DFT results

With DFT (r2SCAN), we obtain for La2AgZn16 in R3m an avg. Bader vol. (La) of 22.3 Å³, an avg. Bader vol. (Ag) of 18.6 Å³ and an avg. Bader vol. (Zn) of 15.6 Å³.
Calculations on SrCa$_2$S$_3$ in P$\bar{3}$m1, #164 with DFT (r2SCAN) yield an avg. Bader vol. (Sr) of 18.4 Å³, an avg. Bader vol. (Ca) of 13.5 Å³ and an avg. Bader vol. (S) of 34.0 Å³.
Calculations on CsHIF$_7$ in P$\bar{1}$, #2 with DFT (r2SCAN) yield an avg. Bader vol. (Cs) of 35.8 Å³, an avg. Bader vol. (H) of 0.9 Å³, an avg. Bader vol. (I) of 12.3 Å³ and an avg. Bader vol. (F) of 16.5 Å³.
Calculations on C$_9$H$_7$CrO$_3$ in P$\bar{1}$, #2 with r²SCAN+rVV10 yield an avg. Bader vol. (Cr) of 8.8 Å³, an avg. Bader vol. (H) of 6.4 Å³, an avg. Bader vol. (C) of 9.8 Å³ and an avg. Bader vol. (O) of 19.8 Å³.
With DFT (r2SCAN), we obtain for HfNb2Al2 in P4/mbm an avg. Bader vol. (Hf) of 17.1 Å³, an avg. Bader vol. (Nb) of 19.9 Å³ and an avg. Bader vol. (Al) of 15.6 Å³.
With DFT (r2SCAN), we obtain for LaVS$_3$ in Pnma, #62 an avg. Bader vol. (La) of 19.7 Å³, an avg. Bader vol. (V) of 9.9 Å³ and an avg. Bader vol. (S) of 23.3 Å³.
With DFT (r2SCAN), we obtain for 3R-CaGe2 in R-3m an avg. Bader vol. (Ca) of 14.9 Å³ and an avg. Bader vol. (Ge) of 28.4 Å³.
Calculations on Sc6CuIn5 in Cmmm with DFT (r2SCAN) yield an avg. Bader vol. (Sc) of 13.4 Å³, an avg. Bader vol. (Cu) of 24.0 Å³ and an avg. Bader vol. (In) of 30.6 Å³.
With DFT (r2SCAN), we obtain for YAgGa3 in I4mm an avg. Bader vol. (Y) of 17.0 Å³, an avg. Bader vol. (Ag) of 22.9 Å³ and an avg. Bader vol. (Ga) of 18.7 Å³.
With DFT (r2SCAN), we obtain for Ta3Nb2Fe2 in I4/mmm an avg. Bader vol. (Ta) of 16.4 Å³, an avg. Bader vol. (Nb) of 16.5 Å³ and an avg. Bader vol. (Fe) of 14.7 Å³.
Calculations on CuAgAu4 in Cmmm with DFT (r2SCAN) yield an avg. Bader vol. (Cu) of 11.9 Å³, an avg. Bader vol. (Ag) of 14.8 Å³ and an avg. Bader vol. (Au) of 18.4 Å³.
Calculations on Pb$_5$HfTi$_4$O$_{15}$ in Cm, #8 with DFT (r2SCAN) yield an avg. Bader vol. (Pb) of 19.9 Å³, an avg. Bader vol. (Hf) of 10.1 Å³, an avg. Bader vol. (Ti) of 7.2 Å³ and an avg. Bader vol. (O) of 12.8 Å³.